Calculated properties

HSE06, on the structure from r²SCAN+rVV10 predicts that magnesium metaborate (Pbcn, #60) has a HSE06 electronic dielectric constant of 2.62.

HSE06, on the structure from r²SCAN+rVV10 gives 2H-MoTe2 (P63/mmc) a HSE06 electronic dielectric constant of 14.86. In experiments on it, the electronic permittivity is 20.3 (2H, in the basal plane, infrared reflectivity).

HSE06, on the structure from r²SCAN gives strontium oxyorthosilicate (P4/ncc, #130) a HSE06 electronic dielectric constant of 3.10.

HSE06, on the structure from r²SCAN gives Pb3CdNb2O9 (lead cadmium niobium oxide) (Cm, #8) a HSE06 electronic dielectric constant of 5.17.